DFT results

* MnFe2Ru [I4/mmm]: r2SCAN E above hull 107 meV atom⁻¹, E_coh per atom 4.67 eV atom⁻¹, electronic density of states at the Fermi level N(E_F) 0.84 per eV per atom, band-structure Sommerfeld coefficient γ_band 7.96 mJ/(mol K²), density ρ 8.69 g cm⁻³